formula; space group; method; result
Ga3Pt2FeU3; #174; PET-OMat-S (machine-learned potential); "volume of the unit cell 165.9 Å³; number of atoms in the cell 9"
PtZr2HfS8; #12; r²SCAN; "volume of the unit cell 538.7 Å³; number of formula units Z 2"